Simulation summary

Al₈CaCdO₁₄ (space group No. 5), ε_[010] = +0.75%, uniaxial by HSE => calculated smallest direct gap 5.156 eV
GeMg₄Sn (space group No. 166), 300 K by r²SCAN => median free path (heat carriers) 23 nm, median speed (heat carriers) 2.6 km/s, median lifetime (heat carriers) 9.5 ps